DFT results

## RbLi2(BH4)3 [P6_222, hexagonal]
DFT-r2SCAN results
remark: has imaginary modes; without LO-TO splitting
highest phonon wavenumber at q = 0 (without LO–TO splitting): 2474 cm-1

## Ca6SeS5 [C2/m, monoclinic], at 300 K
DFT-r2SCAN results
upper cut-off frequency enclosing 50% of the integrated spectral thermal conductivity κ(ω): 75 cm-1
upper cut-off frequency enclosing 90% of the integrated spectral thermal conductivity κ(ω): 184 cm-1